Crystal & System & Method & Remark & Result \\
\hline
S in place of N at the interface of Pt(001) on GaN(0001) & 1.42×10¹⁴ per cm² & r²SCAN & a lone dopant may differ; an idealized interface; this method failed its lab check on Si and Ge & energy at the N site in bulk GaN relative to the main interface site 1.94 eV; ΔE (replacing N in GaN atomic layer 6, with respect to the main interface site) 1.33 eV; ΔE vs. main interface site (N site, GaN atomic layer 4) 0.89 eV; E(N site, 2nd GaN atomic layer) − E(main interface site) 0.00 eV \\
Si→S substitution at the NiSi(001)/Si(001) junction interface & at a coverage of 1.12 × 10¹⁴ atoms cm⁻² & HSE06 & a nearly equal site gives another shift; the contact is strongly strained; an idealized interface; the same calculation in r2SCAN failed its lab check & energy on the substitutional site in the interior of Si relative to the main interface site 2.32 eV; ΔE (substituting for Si in Si atomic layer 3, relative to the main interface site) 0.37 eV; energy difference ΔE (substitutional site in the 2nd Si atomic plane minus main interfacial site) 0.00 eV; site energy w.r.t. the main interface site (substitutional, 1st Si atomic layer) 0.10 eV; energy at the Si site in bulk NiSi relative to the main interface site 1.82 eV \\
H interstitial at the C54-TiSi₂(311)/Si(111) interface & at a coverage of 1.3 × 10¹⁴ atoms cm⁻² & r²SCAN & the contact is strongly strained; an idealized interface; this method failed its lab check & energy of an interstitial in bulk Si relative to the main interface site 1.42 eV; energy of an interstitial at the interface relative to the main interface site 0.00 eV; ΔE of the interstitial in bulk C54 TiSi₂, referenced to the main interface site 0.26 eV \\
Y dopant on the interfacial Co site of the CoSi₂(001)/Si(001) contact, sevenfold interface structure & at a coverage of 1.69 × 10¹⁴ atoms cm⁻² & r²SCAN & another sort of site lies lower; the contact is strongly strained; a lone dopant may differ; an idealized interface; this method failed its lab check & energy of an interstitial in bulk Si relative to the main interface site 4.89 eV; relative defect energy of X_Co in the interface, referred to the main interface site 0.00 eV; energy of an interstitial at the interface relative to the main interface site -0.19 eV; energy on the Co site in the first atomic layer of CoSi₂ relative to the main interface site 1.64 eV; energy at the Co site in bulk CoSi₂ relative to the main interface site 4.44 eV; energy at the Si site in bulk CoSi₂ relative to the main interface site 4.04 eV \\
interfacial Ge occupying the Si site in the C54-TiSi₂(311)/Si(111) contact & at a coverage of 1.3 × 10¹⁴ atoms cm⁻² & HSE06 & the contact is strongly strained; an idealized interface; the same calculation in r2SCAN failed its lab check & energy on the substitutional site in the interior of Si relative to the main interface site 0.07 eV; ΔE (substituting for Si in Si atomic layer 3, relative to the main interface site) 0.05 eV; energy difference ΔE (substitutional site in the 2nd Si atomic plane minus main interfacial site) 0.00 eV; segregation-profile energy at the Si site in the bulk-like region of C54-TiSi₂, zero at the main interface site 0.24 eV \\
Y in place of Ni at the interface of NiSi2(110) on Si(110) & 1.59×10¹⁴ per cm² & HSE06 & another sort of site lies lower; a lone dopant may differ; an idealized interface; the same calculation in r2SCAN failed its lab check & relative defect energy of X_Ni in the interface, referred to the main interface site 0.00 eV; energy on the Si site in the first atomic layer of NiSi₂ relative to the main interface site -1.53 eV; energy at the Ni site in bulk NiSi₂ relative to the main interface site 2.04 eV \\